Simulation summary

At the r2SCAN+rVV10 level, CdTeBr6 (C2/m) shows a density-of-states mass md* for holes of 2.8 m0, an effective density of states for holes at room temperature of 1.1e+20 cm⁻³ and a ΔE(VB1–VB2) of 0.26 eV.

According to r2SCAN+rVV10, PbS2O3 (Pbca) has a density-of-states mass md* for holes of 9.4 m0, an effective density of states for holes at room temperature of 7.3e+20 cm⁻³ and a ΔE(VB1–VB2) of 0.00 eV.